compound; symmetry; method; intraband plasma frequency [eV]; square root of the mean-square Fermi velocity [×10⁵ m/s]; ρ_0λ product [×10⁻¹⁶ Ω m²]; lowest plasma frequency ω_p [eV]; maximum plasma energy ħω_p [eV]; ρλ along the most favorable axis [×10⁻¹⁶ Ω m²]
YCoAs2; P4/nmm; r²SCAN; 3.68; 4.18; 17.6; 1.98; 4.28; 13.5